Compound; Symmetry; Functional; Remark; Magnetic moment per formula unit [μB]
Cu2MnZrS4; Fmm2; r2SCAN; -; 0.00
AsMnSe3; C2/m; LDA; -; 0.00
Sm2Zn6Ge3; P-62m; r2SCAN; 4f moments left out; 0.00
vanadium(IV) selenide; Cmce; rVV10; other calculations of this phase find no net moment; 0.93
TaV2Sn; P4/mmm; r2SCAN; -; 0.00
YAlSe3; Pm; r2SCAN+rVV10; -; 0.00
La5Sn3; P6_3/mcm; r2SCAN+rVV10; -; 2.9
Y2Co15Cu2; C2; r2SCAN; -; 25.15
Lu(SeO3)F; P21/c; HSE06; -; 0.00
MgHf4N5; C2/m; r2SCAN; -; 0.00
MnSbS2Cl; Pnma; PBEsol; not the ground state; 5.0
TiTaNiGa5; P4/mmm; TM; another spin order may be lower; 1.05